DFT results

Calculations on the (112̄1) surface of CoFe₃Nb₂ [P6₃/mmc] with DFT-r2SCAN yield a surface energy γ of 2.8 J/m².
Calculations on the (110) surface of CaHgSi [F4̄3m] with DFT-r2SCAN yield a surface energy γ of 0.5 J/m².